Simulation summary

According to the RPA on the volume (on r²SCAN's orbitals), Al11O15N [P1] has a volume in the random-phase approximation of 9.29 Å³ per atom.